DFT results

When V2WSi5Ge in C2 is calculated with PBEsol, the volume of the conventional unit cell (Z = 2) is 234.9 Å³.
When alpha-TiBr3 is calculated with r2SCAN+rVV10, the cell volume (hexagonal axes) is 673.0 Å³, the number of formula units Z is 6 and the volume per atom is 28.04 Å³.
We ran r2SCAN+rVV10 on Be4PoTe3 in R3m and found that its cell volume V (hexagonal axes) is 553.4 Å³ and its number of formula units Z is 3.
We ran r²SCAN on SrO2 in Cmcm and found that its volume of the conventional unit cell (Z = 4) is 208.5 Å³ and its volume per atom is 17.37 Å³.
When AgAuCl4 in C2/c is calculated with r2SCAN+D3(BJ), the unit cell volume (24 atoms) is 582.6 Å³ and the volume per atom is 24.27 Å³.
When TaW2Ti4Mo2 in C2/m is calculated with r²SCAN, the volume of the unit cell (Z = 2) is 293.2 Å³.
We ran r2SCAN+D4 on AlBiO3 in C2/m and found that its cell volume (20 atoms) is 240.3 Å³ and its volume per atom is 12.02 Å³.
We ran r2SCAN+D3(BJ)-ATM on Ca3Cu2O4Br2 in I4/mmm and found that its cell volume is 346.9 Å³ and its number of atoms in the cell is 22.